First-principles data

Cd7ZnTe8 (space group F-43m), Cd self-interstitial by r2SCAN+rVV10 with HSE06 band edges (remark: further charges may be stable) → zero-phonon line (ZPL) for hole capture at q = 0 1.14 eV, relaxation energy E_rel (hole capture, initial charge 0) 0.28 eV, mean phonon energy of the q → q + 1 hole-capture transition with q = 0 16 meV, lower bound on the electron–phonon coupling strength (Huang–Rhys S) for hole capture at defect charge 0 17.1, classical hole capture barrier (q = 0) 0.66 eV, PL peak position for radiative hole capture by the 0 charge state 0.86 eV
Tl2TeI2Cl4 (space group I4/m) by r2SCAN+rVV10 → energy above hull (E_hull) 8 meV atom⁻¹, crystal binding energy relative to isolated atoms 2.53 eV/atom, D_calc 5.37 g/cm3, spin-orbit-corrected formation energy per atom -0.775 eV/atom
lutetium nickel borocarbide (LuNi2B2C) (space group I4/mmm) by DFT (r2SCAN) → E_form -0.55 eV/atom
As4Se2S3 (space group C2/c) by hybrid DFT (HSE06) → calculated monolayer bandgap Eg 1.62 eV
sodium diselenide (Na2Se2) (space group P63/mmc) by HSE06 with spin–orbit coupling → intrinsic Seebeck coefficient at 900 K with DOS scattering -706 μV/K
MnAl2 (space group Pnma) by DFT (r2SCAN) → CIELAB lightness L* 79, color coordinate a* 0.00, CIELAB yellow-blue coordinate b* 2, C* 2
HgHfI6 (space group R-3) by DFT (PBEsol) → C13 13.46 GPa, C33 40.82 GPa, C44 5.08 GPa, νH 0.352, aggregate compressional wave velocity VP 2.104 km/s, transverse sound velocity vt of the polycrystalline aggregate 1.005 km/s
amorphous Si4O5N2, F on O's site, mean over sites by hybrid DFT (HSE06) (remark: this method failed its lab check in oxides; a learned potential made the glass; HSE06 spreads holes too much in silica; the carrier often lies away from the defect) → (0/+) donor level above the valence band 3.01 eV, (0/+) donor level below the conduction band 2.45 eV, (−/+) transition level above the valence band 3.34 eV, (−/+) transition level below the conduction band 2.11 eV
Ge3C (space group R-3m), on the lattice of Si3C by PET-OMat-S (machine-learned potential) → lowest zone-center optical phonon frequency (negative if imaginary) 17.36 cm-1
Sr2Zn2As3 (space group C2/m), interstitial H, defect formation energy minimized over growth conditions by r2SCAN with HSE06 band edges → charge-state +1 formation energy (EF at the VB maximum) 1.22 eV, charge-state -1 formation energy (EF at the VB maximum) 1.66 eV
TaCrB4 (space group P6/mmm) by r2SCAN with spin–orbit coupling → anisotropy constant K -1.21 MJ/m³, MAE -0.39 meV per magnetic atom
Co3MnTe4 (space group P-43m) by r2SCAN with spin–orbit coupling → μ_orb of Co (spins ∥ [110]) 0.112 μ_B, μ_orb of Co (spins ∥ [1 −1 0]) 0.123 μ_B
P3TeO9 (space group Cc) by DFT (r2SCAN) → rigidity modulus 15.6 GPa, Young's modulus (Y) 39.7 GPa, transverse contraction ratio 0.27, D_calc 3.35 g/cm3, bulk modulus (K) 22.6 GPa, Ranganathan–Ostoja-Starzewski anisotropy index 4.0
β-gallium oxide (space group C2/m), pair made of an Al substitutional on Ga and a Hf substitutional on Ga by hybrid DFT (HSE06) (remark: shallow levels aren't counted) → most favorable charge state for all EF from VBM to CBM 1 e
Ca3Tl2Pb (space group Cmmm) by DFT (r2SCAN) → electric field gradient Vzz at Tl 2.04 ×10²¹ V/m², (Vxx − Vyy)/Vzz at the Tl site 0.34, electric field gradient Vzz at Pb 21.4 ×10²¹ V/m², (Vxx − Vyy)/Vzz at the Pb site 0.07
FeCl2F (space group Pnna) by hybrid DFT (HSE06) → calculated smallest direct gap 2.74 eV
TiRuSn (space group Pnma) by DFT (r2SCAN) → Ti 3d PDOS per atom integrated over occupied states 2.9, mean energy of the filled titanium 3d states measured from the Fermi level -2.02 eV, Ru 4d PDOS per atom integrated over occupied states 7.6, mean energy of the filled ruthenium 4d states measured from the Fermi level -2.52 eV, Sn 5s PDOS per atom integrated over occupied states 1.3, mean energy of the filled tin 5s states measured from the Fermi level -8.55 eV
Sr3YIrO6 (space group R-3c), temp. 600 K by DFT (r2SCAN) → frequency at 50% cumulative lattice thermal conductivity 73 cm-1, frequency at 90% cumulative lattice thermal conductivity 173 cm-1
EuTiV2O8 (space group C2) by DFT (r2SCAN) → (ρλ)_max (worst transport axis) 333 ×10⁻¹⁶ Ω m², spin polarization of the current 67 %
Ti3MoCo2 (space group P4/mmm) by DFT (r2SCAN) → wavelength of the reflectance dip 550 nm, reflectance at the dip 54 %
Cd4Te3Se (space group R3m), temp. 300 K by r2SCAN+rVV10 → wavenumber below which modes carry 50% of the heat in a polycrystal with 100 nm grains 31 cm-1, wavenumber below which modes carry 90% of the heat in a polycrystal with 100 nm grains 85 cm-1
Sr2AuGa3 (space group P-6m2) by DFT (r2SCAN) → electric field gradient Vzz at Sr -2.01 ×10²¹ V/m², (Vxx − Vyy)/Vzz at the Sr site 0.00, Sr quadrupolar coupling constant CQ (absolute value) 14.8 MHz, highest nuclear quadrupole resonance frequency of strontium 2.47 MHz
LaGaSiN (space group P4/nmm) by hybrid DFT (HSE06) → lowest zone-center optical phonon frequency (negative if imaginary) 66.82 cm-1
Sr2Pt6BAs (space group I4mm) by DFT (r2SCAN) → stiffness matrix element C11 196 GPa, stiffness matrix element C12 87.5 GPa, stiffness matrix element C13 104 GPa, stiffness matrix element C33 218 GPa, stiffness matrix element C44 49.6 GPa, stiffness matrix element C66 40.8 GPa
Cd2OS (space group Cmc21), hole carriers by HSE06 with spin–orbit coupling → Seebeck coefficient S at room temperature and doping concentration 1e+18 cm⁻³ 622 μV/K, Seebeck coefficient S at room temperature and doping concentration 1e+19 cm⁻³ 425 μV/K, Seebeck coefficient S at room temperature and doping concentration 1e+20 cm⁻³ 235 μV/K, Seebeck coefficient S at room temperature and doping concentration 1e+21 cm⁻³ 71 μV/K
TlPt2S3 (space group P-3m1), temp. 300 K by DFT (r2SCAN) → median group velocity of heat-carrying phonons along the direction of lowest thermal conductivity 0.73 km/s, median heat-carrier lifetime in the least thermally conductive direction 22 ps
Zr5TaN6 (space group C2/m) by DFT (r2SCAN) → electric field gradient Vzz at Ta 1.21 ×10²¹ V/m², (Vxx − Vyy)/Vzz at the Ta site 0.20, Ta quadrupolar coupling constant CQ (absolute value) 93.0 MHz, highest nuclear quadrupole resonance frequency of tantalum 19.8 MHz
Pb2CdPuO6 (space group C2/m) by r2SCAN+U → E_form -1.86 eV/atom
Mo3SSe4Te (space group Cm), -3.6% biaxial strain in the (100) plane by DFT (LDA) → average volume per atom 19.4 Å3/atom
MgZnHfTiN4 (space group P2/m), +2.4% (001) biaxial strain by DFT (r2SCAN) → longest Hf–neighbour distance in the first coordination sphere 2.191 angstrom, relative change in the (001) interplanar spacing -1.062 %
manganese monosilicide (MnSi) (space group Pm-3m) by DFT (PBEsol) → C44 135.3 GPa, νH 0.298, aggregate compressional wave velocity VP 7.894 km/s, transverse sound velocity vt of the polycrystalline aggregate 4.234 km/s, Debye temperature from elastic wave velocities 640.8 K; vs experiment: MnSi (phase not stated): Debye temperature = 660 K (from elastic constants, calculated from measured elastic constants)
dibarium silicide (Ba2Si) (space group Pnma), (010) facet, film thickness 7.9 Å by WC → CBM depth below vacuum 0.86 eV